DFT results

1. rhombohedral La3Pt8In (R3m): r2SCAN energy above hull 14 meV/atom, cohesive energy 6.01 eV/atom, states at Fermi level 0.56 per eV per atom, unenhanced Sommerfeld coefficient 15.8 mJ/(mol K²), density 14.79 g/cm³, formation energy with spin-orbit coupling -1.010 eV/atom
2. NiRhSi (Pnma): r2SCAN energy above hull 0.0 meV/atom, cohesive energy 5.64 eV/atom, states at Fermi level 0.63 per eV per atom, unenhanced Sommerfeld coefficient 4.47 mJ/(mol K²), density 8.81 g/cm³
3. AgScS2 (P3m1), element: Ag: r2SCAN+rVV10, harmonic, at constant volume harmonic heat capacity at 298 K by r2SCAN 91.6 J/(mol K)
4. trigonal CaZrRuO6 (P-31c): r2SCAN isochoric heat capacity (50 K) 29.7 J/(mol K), isochoric heat capacity (100 K) 73.8 J/(mol K), isochoric heat capacity (200 K) 140.4 J/(mol K), isochoric heat capacity (298 K) 175.5 J/(mol K), isochoric heat capacity (600 K) 209.7 J/(mol K), isochoric heat capacity (1000 K) 218.7 J/(mol K)
5. MnCo2Ni5 (Fmm2): r2SCAN energy above hull 47 meV/atom, cohesive energy 4.56 eV/atom, states at Fermi level 0.74 per eV per atom, unenhanced Sommerfeld coefficient 14.00 mJ/(mol K²), density 8.84 g/cm³
6. tetragonal Sc2PdPt (P4/mmm): r2SCAN energy above hull 9 meV/atom, cohesive energy 5.58 eV/atom, states at Fermi level 0.57 per eV per atom, unenhanced Sommerfeld coefficient 5.40 mJ/(mol K²), density 9.15 g/cm³, formation energy with spin-orbit coupling -1.113 eV/atom
7. As0.13Sb0.1Te0.53Se0.24 glass: r2SCAN+rVV10 (remark: a learned potential made the glass) vibrational entropy at 300 K 5.81 k_B per atom, zero-point energy 19.3 meV/atom
8. cubic TaW (Fd-3m): r2SCAN isochoric heat capacity (50 K) 14.2 J/(mol K), isochoric heat capacity (100 K) 34.2 J/(mol K), isochoric heat capacity (200 K) 45.2 J/(mol K), isochoric heat capacity (298 K) 47.6 J/(mol K), isochoric heat capacity (600 K) 49.4 J/(mol K), isochoric heat capacity (1000 K) 49.6 J/(mol K)
9. Na2EuZnSb2 (Pmc21): r2SCAN+rVV10 energy above hull 0.0 meV/atom, cohesive energy 2.72 eV/atom, states at Fermi level 0.07 per eV per atom, unenhanced Sommerfeld coefficient 0.96 mJ/(mol K²), density 5.25 g/cm³, formation energy with spin-orbit coupling -0.731 eV/atom
10. TiAg (P4/mmm): PBEsol+DMFT electronic heat capacity coefficient γ 8.556 mJ/(mol K²)
11. hexagonal Ti6AgSb2 (P-62m): r2SCAN energy above hull 118 meV/atom, cohesive energy 4.28 eV/atom, states at Fermi level 0.76 per eV per atom, unenhanced Sommerfeld coefficient 16.20 mJ/(mol K²), density 6.41 g/cm³, formation energy with spin-orbit coupling -0.276 eV/atom
12. MgCd2ZnTe4 (I-4): r2SCAN+rVV10 isochoric heat capacity (50 K) 92.8 J/(mol K), isochoric heat capacity (100 K) 150.4 J/(mol K), isochoric heat capacity (200 K) 184.0 J/(mol K), isochoric heat capacity (298 K) 192.0 J/(mol K), isochoric heat capacity (600 K) 197.6 J/(mol K), isochoric heat capacity (1000 K) 199.2 J/(mol K)
13. monoclinic Nb4Rh3Pt2 (C2/m): r2SCAN energy above hull 67 meV/atom, cohesive energy 6.48 eV/atom, states at Fermi level 0.82 per eV per atom, unenhanced Sommerfeld coefficient 17.46 mJ/(mol K²), density 12.57 g/cm³, formation energy with spin-orbit coupling -0.546 eV/atom
14. monoclinic MoNO5 (C2/c), 4 GPa: PBEsol+DMFT electronic heat capacity coefficient γ 17.206 mJ/(mol K²)
15. orthorhombic BaRh3Si2 (Imma): r2SCAN energy above hull 0.0 meV/atom, cohesive energy 5.49 eV/atom, states at Fermi level 0.33 per eV per atom, unenhanced Sommerfeld coefficient 4.62 mJ/(mol K²), density 8.11 g/cm³
16. NaCl-type HfC: r2SCAN isochoric heat capacity (50 K) 6.4 J/(mol K), isochoric heat capacity (100 K) 17.0 J/(mol K), isochoric heat capacity (200 K) 29.8 J/(mol K), isochoric heat capacity (298 K) 37.6 J/(mol K), isochoric heat capacity (600 K) 46.0 J/(mol K), isochoric heat capacity (1000 K) 48.4 J/(mol K) [measured: heat capacity 34.4 J/(mol K) (298.15 K)]